First-principles data

Crystal & Symmetry & Method & Remark & Total magnetic moment per formula unit [μB] \\
\hline
Pt2GaSbS2 & P21 & HSE06 hybrid DFT & - & 0.00 \\
NdHI2 & P63/mmc & r2SCAN+D3(BJ) & another spin order may be lower & 3.0 \\
Co$_6$SrAs$_4$ & No. 187 & DFT (PBE) & - & 0.39 \\
DySH & P-6m2 & r2SCAN meta-GGA & other calculations of this phase find no net moment & 5.00 \\
CrScMgS$_4$ & No. 74 & r2SCAN meta-GGA & - & 0.00 \\
LiInBr2 & I4/mcm & r2SCAN+rVV10 & - & 0.00 \\
CoCrBr$_4$ & No. 65 & r2SCAN meta-GGA & another spin order may be lower & 1.00 \\
Ru$_2$MnTa & No. 123 & DFT (PBEsol) & other calculations of this phase find no net moment & 3.81 \\
Si$_2$TeO$_7$ & No. 2 & r2SCAN+rVV10 & - & 0.00 \\
MgLa$_{14}$Ca & No. 123 & r2SCAN meta-GGA & - & 0.00 \\
GaAuO$_2$ & No. 194 & r2SCAN meta-GGA & - & 0.00 \\
Bi$_4$GeSe$_7$ & No. 164 & r2SCANh & - & 0.00 \\
CrGeO$_4$ & No. 109 & HSE03 & - & 2.00 \\
ZrSb & P63/mmc & r2SCAN meta-GGA & - & 0.00 \\
Ag3Cl2F4 & C2/m & r2SCAN meta-GGA & - & 0.00 \\
AuEu$_3$O$_6$ & No. 2 & r2SCAN meta-GGA & - & 18.0 \\
rocksalt RbF & - & r2SCAN+rVV10 & - & 0.00 \\
Rh2ZrS5 & P-3m1 & r2SCAN+rVV10 & - & 0.00 \\
PdNi$_5$V$_2$ & No. 139 & HSE06 hybrid DFT & another spin order may be lower & 2.56 \\
Ti$_4$Ag$_2$O$_9$ & No. 12 & r2SCAN meta-GGA & - & 0.00 \\
Sc3Ni2PtBi3 & I-4m2 & r2SCAN+rVV10 & - & 0.00 \\
CrSr$_3$F$_8$ & No. 47 & r2SCAN+U & - & 0.00 \\
Al$_4$Cu$_3$Co & No. 156 & DFT (PBE) & another spin order may be lower & 1.01 \\
NiMnSi & No. 62 & r2SCAN meta-GGA & - & 3.1 \\
NiCoCaSi$_2$ & No. 82 & DFT (PBEsol) & - & 0.11 \\
Al$_4$Ga$_2$O$_9$ & No. 12 & HSE06 hybrid DFT & - & 0.00 \\
RuKO$_3$ & No. 167 & r2SCAN meta-GGA & - & 0.00 \\
RbSbF$_6$ & No. 132 & r2SCAN meta-GGA & - & 0.00 \\
TaVB3 & Cmcm & r2SCAN meta-GGA & - & 0.00 \\
Co$_2$BPSe$_6$ & No. 31 & r2SCAN+rVV10 & - & 0.00 \\
Au$_4$Pt$_7$Mg$_3$ & No. 65 & r2SCAN meta-GGA & - & 0.00 \\
SrS3 & Aea2 & r2SCAN meta-GGA & - & 0.00 \\